First-principles data

Within r2SCAN meta-GGA, the 189Os Mössbauer resonance in K4OsO4 (#12) is found to have an isomer shift against a source of ¹⁸⁹Ir (Os) of -2.06 mm/s. The 189Os Mössbauer resonance in Bi2NiOsO8 (#2) was studied in r2SCAN meta-GGA, where its isomer shift against a source of ¹⁸⁹Ir (Os) equals -2.07 mm/s.